DFT results

* tetragonal Pb2CaTe3 (space group I4/mmm): optB88-vdW electron effective mass 0.16 electron masses
* monoclinic Ga2Te2IBr (space group Cm): r2SCAN+rVV10 electron effective mass 0.38 electron masses
* cubic Hf2Sc2O7 (space group Fd-3m): SCAN+rVV10 electron effective mass 0.68 electron masses
* cubic YBiF6 (space group Fm-3m): r2SCAN electron effective mass 0.98 electron masses